Compound  Space group  Case  Functional  Remark  Calculated band gap [eV]  observed
monoclinic Fe3ZnSb8  P2/m, no. 10  -  DFT (r2SCAN)  -  0.0  -
monoclinic Nb3Se4  C2/m, no. 12  -  hybrid DFT (HSE06)  -  0.0  Nb3Se4 (Nb3Te4 type, P63/m): band gap 0 eV (a metal, no gap)
orthorhombic Sm2UN4  Pbam, no. 55  -  hybrid DFT (HSE06)  4f levels left out  2.4  -
monoclinic Pd3Cu7  C2/m, no. 12  [001] axis strained uniaxially by -1.2%  hybrid DFT (HSE06)  -  0.0  -
Sn2P2S6  Pc  -  optB88-vdW  -  1.9  -
orthorhombic Ti3CN2  Cmcm, no. 63  -  DFT (r2SCAN)  -  0.0  -
Ca2FeNi3P4  P-4m2  -  hybrid DFT (HSE06)  -  0.0  -
trigonal Hf2TiSiC4  P3m1, no. 156  ordered, space group P3m1, 30% unlike pairs  evGW0@r2SCAN  -  1.0  -
monoclinic SiSeS  P2/m, no. 10  -  rVV10  -  0.4  -
orthorhombic TaNbMo6  Amm2, no. 38  -  DFT (r2SCAN)  -  0.0  -
rhombohedral nickel phosphorus triselenide (NiPSe3)  R-3, no. 148  -  hybrid DFT (HSE06)  -  2.4  NiPSe3 (C2/m): optical gap 1.2 eV
tetragonal SrMgSn3  I-4m2, no. 119  -  DFT (r2SCAN)  -  0.0  -
orthorhombic Li2CrO4·2H2O  P212121, no. 19  -  hybrid DFT (HSE06)  -  4.5  -
tetragonal SrCdBiF  P4/nmm, no. 129  [110] axis strained uniaxially by -1%  PBEsol+D3(BJ)  -  0.2  -
monoclinic C8H8Sb2Se2  C2/c, no. 15  at 3 GPa  HSE06+D3(BJ)  -  0.0  -
tetragonal Cs2NaSbClF5  I4mm, no. 107  -  hybrid DFT (HSE06)  -  5.0  -
tetragonal CdAl2GeN4  I-42m, no. 121  start: r²SCAN  GW (G₀W₀@r2SCAN)  -  3.7  -
ScGa2AlN4  P3m1  -3% biaxial strain in the (0001) plane  DD-RSH-CAM  -  4.3  -
tetragonal LaAuGa6  P4/mmm, no. 123  at 10 GPa  hybrid DFT (HSE06)  -  0.0  -
monoclinic Cu2ZnSiTe2Se2  C2, no. 5  -  hybrid DFT (HSE06)  -  1.6  -
tetragonal ZrTi2Ru3  P4/mmm, no. 123  -  OFR2  -  0.0  -
monoclinic In2PAs  P21/m, no. 11  -  hybrid DFT (HSE06)  -  0.9  -
monoclinic Pr2NiZrO6  P21/c, no. 14  -  hybrid DFT (HSE06)  4f levels left out  5.2  -
Cr4Mn2Ga3C3  C2/c  -  DFT (r2SCAN)  -  0.0  -